Within r²SCAN+rVV10, 1L BiOI supported on AuIn2(111) is found to have an unrelaxed work of separation W_sep of 0.313 J/m2, an interfacial spacing of 3.144 Å, a work function Φ of the contact of 4.205 eV and a vacuum level shift on adding the 2D layer of 0.109 eV.
BaSrHgSn (space group P4/nmm, no. 129) (temperature: 300, bands: hse06, carriers: holes, doping: 19) was studied in AMSET without the carriers' screening of phonons (r²SCAN's bands fitted to HSE06's, with spin-orbit coupling), where its relative contribution of polar optical phonons to hole scattering in the pure crystal at 300 K equals 91 %, its inverse hole lifetime due to polar phonons in the impurity-free crystal at 300 K equals 10.4 per ps and its Seebeck coefficient calculated with AMSET at 300 K and a hole concentration of 10¹⁹ cm⁻³ equals 272 μV K⁻¹.
FeAsP (space group P2/m) was studied in r²SCAN, where its average electron effective mass equals 1.30 m_e.
Within r²SCAN, Ag3Al4 (space group R-3m, no. 166) is found to have a shear modulus of 39.6 GPa, a Young's modulus (Y) of 105 GPa, a Poisson's ratio of 0.33, a calculated density of 6.22 g/cm^3, a bulk modulus of 99.4 GPa and an A^U of 0.47.
LaAgGa2Al (space group I-4m2, no. 119) was studied in LDA, where its formation enthalpy equals -0.6 eV atom⁻¹.
Y2Ti2O5Se2 (space group I4/mmm, no. 139) was studied in r²SCAN+SOC (remark: The undoped crystal's own electrons and holes change the coefficient by 10 μV/K or more up to 10¹⁹ per cm³ at 600 K and up to 10²⁰ at 900 K, and the second set's often at heavier doping and lower temperature too. Those values, of which some even have their sign reversed, hang on the gap, and on giving electrons and holes the same relaxation time. r2SCAN usually makes a gap too narrow. HSE06 gives these bands a gap of 1.13 eV), where its σ/τ (undoped, 300 K) equals 0.0012 ×10¹⁸ per Ω m s, its σ/τ (undoped, 600 K) equals 0.13 ×10¹⁸ per Ω m s and its σ/τ (undoped, 900 K) equals 0.79 ×10¹⁸ per Ω m s.
Within r²SCAN+rVV10, Eu-151 Mossbauer data on Sr3EuCl8 (space group I4/mmm, no. 139) is found to have a Eu Mössbauer isomer shift with respect to EuF3 of -14.9 mm/s and a Eu Mössbauer quadrupole coupling constant e²qQ of 0.00 mm/s.
A substitutionally disordered alloy of Ba2Ir0.267Sn0.733O4 (space group I4/mmm, no. 139) was studied in r²SCAN, where its average Ir–O nearest-neighbor distance equals 2.04 Å and its average Sn–O nearest-neighbor distance equals 2.07 Å.
Within r²SCAN, CsAtF2 (space group R-3m) is found to have a ΔE_hull of 4 meV/atom, a calculated density of 4.66 g/cm^3 and a formation enthalpy with spin-orbit coupling of -2.066 eV atom⁻¹.
Within HSE06, szomolnokite (FeSO4·H2O) is found to have a calculated band gap Eg of 4.3 eV.
C13H15O4P (space group P21, no. 4) was studied in r²SCAN+rVV10, where its elastic tensor component C46 equals 1.7 GPa.
Pd4ZnAg2 (space group Immm, no. 71) was studied in PBEsol, where its volume per atom equals 15 Å^3/atom.
Within r²SCAN, static, by perturbation theory, MgCd4S5 (space group I-4, no. 82) is found to have a static SHG d_max (parallel polarizations) of 12.05 pm/V and a static Kurtz–Perry effective NLO coefficient dKP of 8.82 pm/V.
Ge3Si2C (space group Cm, no. 8) (pressurized to 12 GPa) was studied in HSE06, where its calculated band gap Eg equals 0.0 eV.
Within r²SCAN+U, NaNiAsO4 (space group R-3) is found to have a ΔE_hull of 0.0 meV/atom and a calculated density of 3.92 g/cm^3.
PdAl4Ge (space group I41/amd, no. 141) was studied in r²SCAN, where its shear modulus equals 42.1 GPa, its Young's modulus (Y) equals 110 GPa, its Poisson's ratio equals 0.31, its calculated density equals 4.46 g/cm^3, its bulk modulus equals 95.4 GPa and its A^U equals 1.0.
InAl5P4As2 (space group P3m1, no. 156) was studied in r²SCAN, where its frequency of the lowest Γ-point optical mode (negative values denote imaginary frequencies) equals 41.70 1/cm.
Ge5C3 (space group R3m, no. 160) was studied in rev-vdW-DF2 (remark: doubtful: it includes the strain energy of another functional's geometry), where its formation enthalpy equals 0.5 eV atom⁻¹.
Within r²SCAN50, PbGe8Si3 (space group P3m1, no. 156) (pressurized to 1 GPa) is found to have a calculated Eg (direct) of 1.701 eV.
MgPd2PtO6 (space group Cmmm) was studied in r²SCAN+SOC (remark: The undoped crystal's own electrons and holes change the coefficient by 10 μV/K or more up to 10²⁰ per cm³ at 300 K, up to 10²⁰ at 600 K and up to 10²¹ at 900 K, and the second set's often at heavier doping and lower temperature too. Those values hang on the gap, and on giving electrons and holes the same relaxation time. r2SCAN usually makes a gap too narrow. HSE06 gives these bands a gap of 0.32 eV), where its c-axis electrical conductivity per relaxation time σ/τ of the undoped material at 300 K equals 8.5 ×10¹⁸ per Ω m s, its c-axis electrical conductivity per relaxation time σ/τ of the undoped material at 600 K equals 30 ×10¹⁸ per Ω m s and its c-axis electrical conductivity per relaxation time σ/τ of the undoped material at 900 K equals 57 ×10¹⁸ per Ω m s.
Within r²SCAN+rVV10 with HSE06 band edges, a film of P63mc CdBr2(0001) [4H polytype] on R-3c Al2O3(0001) is found to have a valence band offset ΔEv (positive if lower in the substrate) of -0.79 eV and a conduction band offset ΔEc (positive if lower in the substrate) of -5.10 eV.
Within r²SCAN, Ce3PtIn11 (space group P4/mmm, no. 123) is found to have a formation enthalpy of -0.6 eV atom⁻¹.
Within r²SCAN, K2Ti5Te8 (space group P2/m, no. 10) is found to have a calculated density of 5.33 g/cm^3, an energy relative to the most stable decomposition products of 26 meV/atom, a cohesive energy per atom of 3.83 eV atom⁻¹ and an electronic density of states at the Fermi level N(EF) of 0.30 per eV per atom.
Within r²SCAN, Hf3TaPbBi3 (space group R3, no. 146) is found to have a magnetic moment of 0.0 μ_B/atom.